With r2SCAN+rVV10, we obtain for Pd3S(110) grown on MgAl2O4(110) (remark: this method failed a lab check: work of separation) a work per unit area to separate the interface into two free surfaces of 1.13 J/m^2.
Calculations on HoTl [Pm-3m, cubic] with r2SCAN yield an ε″ (interband, 0.5 eV) of 17, an ε″ (interband, 0.75 eV) of 34, an ε″ (interband, 1 eV) of 48, an ε″ (interband, 1.25 eV) of 39, an ε″ (interband, 1.5 eV) of 29 and an ε″ (interband, 2 eV) of 25.
Calculations on Ti4NiCu [P4/mmm, tetragonal] with PET-OMat-S (machine-learned potential) (remark: without LO-TO splitting) yield a highest optical phonon frequency at Γ of 304 cm-1.
With r2SCAN+rVV10, we obtain for the (11-20) surface of Li3Sb(OH)6Cl2 [R-3m] a specific surface energy of 0.47 J/m^2.
Calculations on cesium tetrafluoroaluminate (CsAlF4) [P-62m, hexagonal] with r2SCAN yield a calculated bandgap energy of 8.07 eV.
Calculations on Sm(SO4)(OH) [P21/c] (at 300 K) with r2SCAN yield a frequency ω at which the normalized cumulative κ_L of 100 nm grains reaches 50% of 63 cm-1 and a frequency ω at which the normalized cumulative κ_L of 100 nm grains reaches 90% of 181 cm-1.
Calculations on Sc4Co7Ge6 [Im-3m] with r2SCAN yield an incompressibility of 143 GPa.
Calculations on F-43m BAs(110) on P-3m1 HfSe2(0001) with r2SCAN+rVV10 yield a work per unit area to separate the interface into two free surfaces of 0.29 J/m^2, a shortest interfacial contact distance of 3.55 Å and an interfacial dipole energy of -0.05 eV.
Calculations on NaLa2RuO6 [P21/c] with time-dependent r2SCAN yield a main EELS peak energy (TDDFT) of 30.7 eV.
Calculations on Sr4SbI5 [C2/m] with r2SCAN+rVV10 yield an elastic stiffness C46 of -1.8 GPa.
With r2SCAN, we obtain for Hf2Al3 [P4/m, tetragonal] an ε″ (interband, 0.5 eV) of 71, an ε″ (interband, 0.75 eV) of 47, an ε″ (interband, 1 eV) of 35, an ε″ (interband, 1.25 eV) of 30, an ε″ (interband, 1.5 eV) of 24 and an ε″ (interband, 2 eV) of 23.
Calculations on Rb2CoSe2 [Ibam] with r2SCAN+rVV10 yield a largest sphere-integrated spin magnetisation of 2.30 μ_B.